Computed values

Q: What does DFT (r2SCAN) give for zirconium aluminum silicide (Zr2AlSi) (space group Amm2)?
A: The ΔHf is -0.78 eV/atom.

Task: estimate the r2SCAN+rVV10 result for BaCuGdSSe2 (space group Cmcm).
Answer: ΔHf -1.90 eV/atom

Task: estimate the mBEEF result for Hf2Cu2GeSiAs2 (space group P-4m2).
Answer: ΔHf -0.55 eV/atom

Task: estimate the DFT (r2SCAN) result for Ti4ZnAl3 (space group P4/mmm).
Answer: ΔHf -0.40 eV/atom

Task: estimate the DFT (r2SCAN) result for Y2CoRu3 intermetallic (space group R-3m).
Answer: ΔHf -0.26 eV/atom

Q: What does hybrid DFT (HSE06) give for TaFe4Au intermetallic (space group F-43m) (remark: doubtful)?
A: The ΔHf is -0.01 eV/atom.

Task: estimate the DFT (r2SCAN) result for Sr3Mo2Al3 intermetallic (space group Cmcm).
Answer: ΔHf -0.17 eV/atom

Task: estimate the DFT (r2SCAN) result for Y5Ni2Te (space group I4/mcm).
Answer: ΔHf -0.58 eV/atom